DFT results

compound, symmetry, theory, result
CaPtF6, "C2/m, No. 12", r²SCAN, me*[010] 2.6 mₑ; electron effective mass along a direction 2° from [001] 3.0 mₑ; electron effective mass m* along a direction tilted 2° from the reciprocal axis a* 7.7 mₑ
C30H24Cl2N8O2, "P-1, No. 2", r²SCAN+rVV10, electron effective mass in a direction tilted 13 degrees from the a axis 3.1 mₑ; electron effective mass m* along a direction tilted 14° from the reciprocal axis b* 9.5 mₑ